Computed values

NbTi2Hf in P2_1/m
functional: r²SCAN
cell volume (8 atoms): 150.0 Å³

Ti2N2ClBr in Pmm2
functional: SevenNet-0+D3(BJ) (machine-learned potential)
unit cell volume: 102.4 Å³
number of formula units Z: 1

TiNiSb2O8 in Cmmm
functional: r²SCAN
unit cell volume (24 atoms): 264.8 Å³

In2HgTe4 in Aem2
functional: PET-OMat-S (machine-learned potential)
unit-cell volume (28 atoms): 1051 Å³

Cs2NH5 in Cm
functional: r²SCAN
cell volume (Z = 2): 330.4 Å³
volume per atom: 20.65 Å³

Mg2Pd3Sn in C2/m
functional: r²SCAN
unit cell volume (Z = 2): 196.6 Å³
volume per atom: 16.38 Å³

CoAg2F5 in C2/c
functional: r²SCAN
unit cell volume (32 atoms): 429.1 Å³
volume per atom: 13.41 Å³

cristobalite-type aluminum orthophosphate in I-4
functional: MS-PBEl
volume of the unit cell: 194.8 Å³
number of atoms in the cell: 12